First-principles data

Compound	Symmetry	Method	Result
Ga₄Au₃RhSr₂	#115	r2SCAN	interband ε2 (3 eV) 7.2; interband ε2 (5 eV) 5.9
Zn₂LaCa₂	#63	r2SCAN	interband ε2 (3 eV) 6.1; interband ε2 (5 eV) 3.7
La5RuSn2	Pbam	r2SCAN	interband ε2 (0.5 eV) 40; interband ε2 (0.75 eV) 25; interband ε2 (1 eV) 26; interband ε2 (1.25 eV) 22; interband ε2 (1.5 eV) 21; interband ε2 (2 eV) 18
GaPtPd₂	#127	r2SCAN	interband ε2 (3 eV) 14; interband ε2 (5 eV) 6.7
Cd₃Zr₅	#123	r2SCAN	interband ε2 (3 eV) 15; interband ε2 (5 eV) 6.5
Ca2InAl	Fm-3m	r2SCAN	interband ε2 (0.5 eV) 3.6; interband ε2 (0.75 eV) 4.1; interband ε2 (1 eV) 10; interband ε2 (1.25 eV) 13; interband ε2 (1.5 eV) 19; interband ε2 (2 eV) 14
La7Rh3	P63mc	r2SCAN	interband ε2 (0.5 eV) 105; interband ε2 (0.75 eV) 61; interband ε2 (1 eV) 47; interband ε2 (1.25 eV) 35; interband ε2 (1.5 eV) 28; interband ε2 (2 eV) 19
La₂PSe	#166	r²SCAN+rVV10	interband ε2 (0.5 eV) 6.4; interband ε2 (0.75 eV) 5.0; interband ε2 (1 eV) 1.9; interband ε2 (1.25 eV) 0.86; interband ε2 (1.5 eV) 0.52; interband ε2 (2 eV) 0.76
C40 Al₂W	-	r2SCAN	interband ε2 (0.5 eV) 38; interband ε2 (0.75 eV) 49; interband ε2 (1 eV) 39; interband ε2 (1.25 eV) 27; interband ε2 (1.5 eV) 21; interband ε2 (2 eV) 15
Ga₂Ru₃Zr	#123	r2SCAN	interband ε2 (0.5 eV) 29; interband ε2 (0.75 eV) 15; interband ε2 (1 eV) 13; interband ε2 (1.25 eV) 9.5; interband ε2 (1.5 eV) 10; interband ε2 (2 eV) 16
SnMg₅La₆	#65	r2SCAN	interband ε2 (0.5 eV) 36; interband ε2 (0.75 eV) 28; interband ε2 (1 eV) 34; interband ε2 (1.25 eV) 36; interband ε2 (1.5 eV) 28; interband ε2 (2 eV) 19
ZnPt₃Y₄	#25	r2SCAN	interband ε2 (0.5 eV) 83; interband ε2 (0.75 eV) 56; interband ε2 (1 eV) 36; interband ε2 (1.25 eV) 29; interband ε2 (1.5 eV) 20; interband ε2 (2 eV) 8.8
GaPd₃Y₂Ge₄	#115	r2SCAN	interband ε2 (0.5 eV) 48; interband ε2 (0.75 eV) 40; interband ε2 (1 eV) 28; interband ε2 (1.25 eV) 22; interband ε2 (1.5 eV) 22; interband ε2 (2 eV) 19
MgTm₂Ge₂	#127	r2SCAN	interband ε2 (0.5 eV) 16; interband ε2 (0.75 eV) 20; interband ε2 (1 eV) 19; interband ε2 (1.25 eV) 14; interband ε2 (1.5 eV) 15; interband ε2 (2 eV) 19
BaTiSe3	P63/mmc	r²SCAN+rVV10	interband ε2 (0.5 eV) 15; interband ε2 (0.75 eV) 4.6; interband ε2 (1 eV) 3.2; interband ε2 (1.25 eV) 6.0; interband ε2 (1.5 eV) 8.7; interband ε2 (2 eV) 7.3
Zn₂Y₂Si₃	#63	r2SCAN	interband ε2 (0.5 eV) 94; interband ε2 (0.75 eV) 63; interband ε2 (1 eV) 50; interband ε2 (1.25 eV) 36; interband ε2 (1.5 eV) 31; interband ε2 (2 eV) 23
AgNi₄La₂Sb₃	#115	r2SCAN	interband ε2 (3 eV) 8.6; interband ε2 (5 eV) 9.1
ScY₂LaSb₄	#10	r²SCAN+rVV10	interband ε2 (3 eV) 12; interband ε2 (5 eV) 9.5
SnGa₂In₈	#12	r2SCAN	interband ε2 (0.5 eV) 222; interband ε2 (0.75 eV) 127; interband ε2 (1 eV) 81; interband ε2 (1.25 eV) 51; interband ε2 (1.5 eV) 35; interband ε2 (2 eV) 17
YFe3Ge2	P63/mmc	r2SCAN	interband ε2 (3 eV) 11; interband ε2 (5 eV) 8.5
Cu₁₀LaSr	#47	r2SCAN	interband ε2 (0.5 eV) 113; interband ε2 (0.75 eV) 59; interband ε2 (1 eV) 33; interband ε2 (1.25 eV) 20; interband ε2 (1.5 eV) 14; interband ε2 (2 eV) 8.8
In₂Ir₁₂Si₇	#174	r2SCAN	interband ε2 (0.5 eV) 53; interband ε2 (0.75 eV) 48; interband ε2 (1 eV) 43; interband ε2 (1.25 eV) 33; interband ε2 (1.5 eV) 31; interband ε2 (2 eV) 21
Sc3Ag2	I4/mmm	r2SCAN	interband ε2 (0.5 eV) 82; interband ε2 (0.75 eV) 36; interband ε2 (1 eV) 26; interband ε2 (1.25 eV) 15; interband ε2 (1.5 eV) 14; interband ε2 (2 eV) 13
LaZn2Ga5	Immm	r2SCAN	interband ε2 (3 eV) 16; interband ε2 (5 eV) 5.7